Calculated properties

## SrV10O15 [Cmce]
r2SCAN+U results
averaged Sr self-IFC: 31 N/m
averaged V self-IFC: 296 N/m
averaged O self-IFC: 208 N/m